Computed values

formula; symmetry; system; method; result; expt.
triclinic strontium metasilicate (SrSiO3); P-1; -; r²SCAN+rVV10; formation energy from the elements -3.3 eV/atom; SrSiO3 (C2/c): formation enthalpy = -390.4 kcal/mol (298 K)
KCo2CrCl8; R-3; -; r²SCAN+U+rVV10 shifted to the HSE06 gap; "index of refraction at 589 nm for light polarized perpendicular to the c-axis 1.93; refractive index n in the crystallographic c direction at λ = 589 nm 1.96"; -
monoclinic Fr2Ag2HfSe4; C2; Pt incorporated on the Ag sublattice (site 1 of 2), 1 out of 8; DD-RSH-CAM; "calculated highest occupied to lowest unoccupied eigenvalue gap 2.082 eV; net μ_spin per cell 1 μB; largest atomic spin magnetic moment 0.562 μB"; -
orthorhombic Mg2CdZnSe4; Amm2; -; HLE16; electron band mass 0.24 m₀; -